Simulation summary

Compound	Symmetry	Case	Method	Remark	Result
PbTaNO2	Imma	-	DFT (r2SCAN)	doubtful	mean electron mass 0.42 m_e
NiCeKS3	Cmcm	-	DFT (r2SCAN)	-	site moments (Ce) -0.26 μB; site moments (Ni) 0.96 μB
ZrCrAgSe4	Imma	-	DFT (r2SCAN)	-	mean Bader charge (Ag) 0.38 e; mean Bader charge (Cr) 1.28 e; mean Bader charge (Zr) 2.07 e; mean Bader charge (Se) -0.93 e
HgSbP	Cm	uniaxial strain ε = -1.6% along [010]	DFT (LDA)	-	density of states within about 0.2 eV of the Fermi level 0.116 states/eV per atom
niobium diarsenide (001) on top of barium zirconate (110)	-	-	r2SCAN+rVV10	this method failed a lab check: work of separation	work of separation 1.51 J/m²
Ba8Si6Bi	Pbcn	-	DFT (r2SCAN)	-	states at the Fermi level 0.093 per eV per atom
VP4O12	P2_1	-	r2SCAN+U	-	electrons per atom (filled shells, V 3d) 2.9; band centre from the valence band top (filled shells, V 3d) -3.65 eV; electrons per atom (filled shells, P 3p) 1.1; band centre from the valence band top (filled shells, P 3p) -6.37 eV; electrons per atom (filled shells, O 2p) 4.9; band centre from the valence band top (filled shells, O 2p) -3.84 eV
CoFe2V	P4/mmm	-	DFT (r2SCAN)	-	states at the Fermi level per eV per atom of its element (V 3d) 1.00; states at the Fermi level per eV per atom of its element (Fe 3d) 0.96; states at the Fermi level per eV per atom of its element (Co 3d) 0.40
MnTlNaCl4	P2_1/m	-	r2SCAN+U+rVV10	-	hole mass (along b) 1.4 m_e; hole mass (at 5° from c) 3.1 m_e; hole mass (at 5° from the normal to the bc plane) 7.1 m_e
SnRhS4	C2/m	-	r2SCAN+rVV10	-	calculated band gap with spin-orbit coupling 0.00 eV
wurtzite ZnO	-	nearest-neighbor Li(Zn)–H(i) pair	hybrid DFT (HSE06)	a level of Li_Zn(0) may be missing; Li_Zn probably holds its hole too weakly here	binding energy (positive if they attract) (Fermi level at the valence band's top) 1.02 eV; binding energy (positive if they attract) (between neutral defects) 3.55 eV
Ti8Gd7O26	P1	-	hybrid DFT (HSE06)	-	calculated band gap 2.09 eV